DFT results

| Formula | Space group | Case | Method | ν_H | Longitudinal wave velocity of the polycrystalline aggregate [km/s] | Polycrystalline transverse sound velocity [km/s] | Debye temperature from elastic constants [K] |
|---|---|---|---|---|---|---|---|
| cubic sodium tantalate | - | - | HSE06 | 0.260 | 7.481 | 4.260 | 611.8 |
| cesium tellurium bromide | Fm-3m | on the lattice of Cs2TeI6 | PBEsol | 0.179 | 1.133 | 0.708 | 66.24 |
| PtMg3 | Pm-3m | - | EAM (force field) | 0.333 | 4.019 | 2.014 | 248.0 |
| ZnKCl3 | Pm-3m | - | PBEsol | 0.293 | 4.742 | 2.567 | 299.6 |